First-principles data

* kyanite-type Al2GeO5 (P-1): r²SCAN bulk/shear modulus ratio 1.54, longitudinal sound velocity 8.60 km s⁻¹, v_t 5.07 km s⁻¹, average speed of sound 5.62 km s⁻¹, T_D 785 K, amorphous limit of the lattice thermal conductivity 2.3 W m-1 K-1
* RuOF2 (Immm): r²SCAN+rVV10 bulk/shear modulus ratio 1.62, longitudinal sound velocity 5.38 km s⁻¹, v_t 3.13 km s⁻¹, average speed of sound 3.47 km s⁻¹, T_D 453 K, amorphous limit of the lattice thermal conductivity 1.2 W m-1 K-1
* ReNCl₄ (rhenium nitride tetrachloride) (I4, No. 79): r²SCAN+rVV10 bulk/shear modulus ratio 1.45, longitudinal sound velocity 2.78 km s⁻¹, v_t 1.67 km s⁻¹, average speed of sound 1.84 km s⁻¹, T_D 194 K, amorphous limit of the lattice thermal conductivity 0.43 W m-1 K-1
* Zr₂RuCu (P4/mmm, No. 123): r²SCAN (remark: metallic, and in good metals electrons carry most of the heat) bulk/shear modulus ratio 3.07, longitudinal sound velocity 5.21 km s⁻¹, v_t 2.48 km s⁻¹, average speed of sound 2.79 km s⁻¹, T_D 322 K, amorphous limit of the lattice thermal conductivity 0.85 W m-1 K-1
* BaCaAuBi (F-43m): r²SCAN+rVV10 bulk/shear modulus ratio 3.62, longitudinal sound velocity 2.66 km s⁻¹, v_t 1.20 km s⁻¹, average speed of sound 1.35 km s⁻¹, T_D 127 K, amorphous limit of the lattice thermal conductivity 0.28 W m-1 K-1
* CuGa₂AsSe₂ (I4̄m2, No. 119): r²SCAN bulk/shear modulus ratio 1.95, longitudinal sound velocity 4.66 km s⁻¹, v_t 2.57 km s⁻¹, average speed of sound 2.87 km s⁻¹, T_D 304 K, amorphous limit of the lattice thermal conductivity 0.69 W m-1 K-1
* AgIn₂Ga (P4/mmm, No. 123): r²SCAN (remark: metallic, and in good metals electrons carry most of the heat) bulk/shear modulus ratio 4.32, longitudinal sound velocity 3.08 km s⁻¹, v_t 1.30 km s⁻¹, average speed of sound 1.47 km s⁻¹, T_D 158 K, amorphous limit of the lattice thermal conductivity 0.41 W m-1 K-1
* Zr₄NiRu₃ (Pmmm, No. 47): r²SCAN (remark: metallic, and in good metals electrons carry most of the heat) bulk/shear modulus ratio 2.42, longitudinal sound velocity 5.57 km s⁻¹, v_t 2.88 km s⁻¹, average speed of sound 3.22 km s⁻¹, T_D 372 K, amorphous limit of the lattice thermal conductivity 0.95 W m-1 K-1